DFT results

O8SiSn6 [P6_3mc] by r2SCAN -> CBM effective mass 0.48 m₀
GeO4Ti [P2_1/c] by r2SCAN -> CBM effective mass 1.50 m₀
Co2F6Fe [C2/m] by r²SCAN+U -> CBM effective mass 46.00 m₀
FeO6RaRu [P312] by r²SCAN+U -> CBM effective mass 4.70 m₀
GeSSeSn [Pm], applied [100]–[001] shear of +1.5% by rev-vdW-DF2 -> CBM effective mass 0.25 m₀
Mg6SSe5 [P-62m] by r2SCAN -> CBM effective mass 0.38 m₀
AgBS2 [C2/c] by r²SCAN+rVV10 -> CBM effective mass 0.69 m₀
Ba2KP5 [Cmc2_1] by r²SCAN+rVV10 -> CBM effective mass 0.72 m₀
CuGaHg2S4 [I-4] by HISS -> CBM effective mass 0.15 m₀
C8H6O2 [P2_1/c] by r²SCAN+D3(BJ) (remark: doubtful: two programs disagree under rVV10) -> CBM effective mass 2.68 m₀
AgSe4SiTl [I-4] by PBEsol -> CBM effective mass 0.08 m₀
CdSbAsO6 [P-31c] by r2SCAN -> CBM effective mass 0.28 m₀